DFT results

Zr<sub>2</sub>Ag<sub>3</sub> [No. 129] was studied in PBEsol (remark: without LO-TO splitting), where its top zone-centre optical mode equals 219 cm-1.
CsNaSeF₆ [No. 149] was studied in PBEsol (remark: without LO-TO splitting), where its top zone-centre optical mode equals 518 cm-1.
Sc<sub>4</sub>SeS<sub>2</sub> [No. 166] was studied in r2SCAN (remark: without LO-TO splitting), where its top zone-centre optical mode equals 340 cm-1.
WMo3Te8 [Imm2] (-1.5% biaxial strain in the (010) plane) was studied in rVV10 (remark: without LO-TO splitting), where its top zone-centre optical mode equals 274 cm-1.